First-principles data

Calculations on the (11-22) surface of Pb4Th5 (P63/mcm, No. 193) with r2SCAN yield a non-dissociative NH3 adsorption energy with the r2SCAN functional of -1.06 eV.

With r2SCAN, we obtain for CaAgZnGa2 (I-4m2) an absorptive part of the interband relative permittivity at 3 eV of 11 and an absorptive part of the interband relative permittivity at 5 eV of 5.5.

With r²SCAN+rVV10 shifted to the HSE06 gap, we obtain for ReI3 (P21/m) a n(0) of 2.88, an electronic part of the relative permittivity (ε_el) of 8.28, a real part of the complex refractive index at 589 nm of 3.07, a Δn (long-wavelength limit) of 0.201, a birefringence at 589 nm of 0.581 and an E_onset (direct absorption, α = 1/μm) of 1.41 eV.

Calculations on Co5Ag3 (P3m1) with r2SCAN yield a lattice parameter a of 2.655 Å and a cell length c of 17.55 Å.